Computed values

r2SCAN predicts that Mg2Ga6Al (space group Amm2) has an imaginary dielectric function ε$_2$ (interband only) at 3 eV of 7.1 and an imaginary dielectric function ε$_2$ (interband only) at 5 eV of 1.5.
r2SCAN gives intermetallic LaMgPd$_2$In$_4$ (space group Amm2, #38) an imaginary dielectric function ε$_2$ (interband only) at 0.5 eV of 62, an imaginary dielectric function ε$_2$ (interband only) at 0.75 eV of 52, an imaginary dielectric function ε$_2$ (interband only) at 1 eV of 44, an imaginary dielectric function ε$_2$ (interband only) at 1.25 eV of 36, an imaginary dielectric function ε$_2$ (interband only) at 1.5 eV of 28 and an imaginary dielectric function ε$_2$ (interband only) at 2 eV of 20.
r2SCAN predicts that intermetallic Ta$_{13}$W$_3$ (space group Amm2, #38) has an imaginary dielectric function ε$_2$ (interband only) at 3 eV of 17 and an imaginary dielectric function ε$_2$ (interband only) at 5 eV of 16.
r2SCAN predicts that intermetallic V$_2$W$_3$Mo$_2$ (space group C2/m, #12) has an imaginary dielectric function ε$_2$ (interband only) at 0.5 eV of 61, an imaginary dielectric function ε$_2$ (interband only) at 0.75 eV of 47, an imaginary dielectric function ε$_2$ (interband only) at 1 eV of 41, an imaginary dielectric function ε$_2$ (interband only) at 1.25 eV of 37, an imaginary dielectric function ε$_2$ (interband only) at 1.5 eV of 32 and an imaginary dielectric function ε$_2$ (interband only) at 2 eV of 25.
r2SCAN gives the lanthanum cobalt palladium arsenide LaCoPdAs$_2$ (space group P4/nmm, #129) an imaginary dielectric function ε$_2$ (interband only) at 3 eV of 12 and an imaginary dielectric function ε$_2$ (interband only) at 5 eV of 9.3.
r2SCAN predicts that intermetallic MgInGa$_2$ (space group P4/mmm, #123) has an imaginary dielectric function ε$_2$ (interband only) at 0.5 eV of 96, an imaginary dielectric function ε$_2$ (interband only) at 0.75 eV of 122, an imaginary dielectric function ε$_2$ (interband only) at 1 eV of 76, an imaginary dielectric function ε$_2$ (interband only) at 1.25 eV of 52, an imaginary dielectric function ε$_2$ (interband only) at 1.5 eV of 32 and an imaginary dielectric function ε$_2$ (interband only) at 2 eV of 17.
r2SCAN predicts that intermetallic Sr$_2$NiPt$_3$Ga$_4$ (space group P$\bar{4}$m2, #115) has an imaginary dielectric function ε$_2$ (interband only) at 0.5 eV of 85, an imaginary dielectric function ε$_2$ (interband only) at 0.75 eV of 60, an imaginary dielectric function ε$_2$ (interband only) at 1 eV of 36, an imaginary dielectric function ε$_2$ (interband only) at 1.25 eV of 26, an imaginary dielectric function ε$_2$ (interband only) at 1.5 eV of 21 and an imaginary dielectric function ε$_2$ (interband only) at 2 eV of 15.
r2SCAN predicts that Al8 Fe4 Tb1 (space group I4/mmm) has an imaginary dielectric function ε$_2$ (interband only) at 0.5 eV of 57, an imaginary dielectric function ε$_2$ (interband only) at 0.75 eV of 37, an imaginary dielectric function ε$_2$ (interband only) at 1 eV of 32, an imaginary dielectric function ε$_2$ (interband only) at 1.25 eV of 27, an imaginary dielectric function ε$_2$ (interband only) at 1.5 eV of 22 and an imaginary dielectric function ε$_2$ (interband only) at 2 eV of 17.
r2SCAN predicts that intermetallic Lu$_2$OsPd (space group P4/mmm, #123) has an imaginary dielectric function ε$_2$ (interband only) at 0.5 eV of 61, an imaginary dielectric function ε$_2$ (interband only) at 0.75 eV of 44, an imaginary dielectric function ε$_2$ (interband only) at 1 eV of 36, an imaginary dielectric function ε$_2$ (interband only) at 1.25 eV of 20, an imaginary dielectric function ε$_2$ (interband only) at 1.5 eV of 18 and an imaginary dielectric function ε$_2$ (interband only) at 2 eV of 19.
r2SCAN+rVV10 predicts that indium(I) selenide (space group Cmcm, #63) has an imaginary dielectric function ε$_2$ (interband only) at 3 eV of 19 and an imaginary dielectric function ε$_2$ (interband only) at 5 eV of 5.2.
r2SCAN predicts that LiCrAsO (space group Pmma, #51) has an imaginary dielectric function ε$_2$ (interband only) at 0.5 eV of 4.3, an imaginary dielectric function ε$_2$ (interband only) at 0.75 eV of 9.8, an imaginary dielectric function ε$_2$ (interband only) at 1 eV of 10, an imaginary dielectric function ε$_2$ (interband only) at 1.25 eV of 11, an imaginary dielectric function ε$_2$ (interband only) at 1.5 eV of 8.4 and an imaginary dielectric function ε$_2$ (interband only) at 2 eV of 6.6.
r2SCAN predicts that the barium gold tin germanide BaAuSn$_2$Ge (space group I4mm, #107) has an imaginary dielectric function ε$_2$ (interband only) at 3 eV of 17 and an imaginary dielectric function ε$_2$ (interband only) at 5 eV of 5.4.